| crystal | functional | interface energy [J/m²] |
|---|---|---|
| TiCr2/cadmium sulfide (10-10) interface | r2SCAN | 0.00 |
| TiN on InGaAs2(110) | r2SCAN | 1.87 |
| Ti5Ge3/4H-SiC(0001) interface | r2SCAN | 1.98 |
| yttrium/indium phosphide (110) interface | r2SCAN | -4.67 |
| rhodium germanide/germanium(111) interface | r2SCAN | 0.75 |
| Pd5In3/boron phosphide (001) interface | r2SCAN | 1.07 |
| PtSi on Si(111) | r2SCAN | 0.82 |
| ScAg/zinc oxide (10-10) interface | r2SCAN | -4.01 |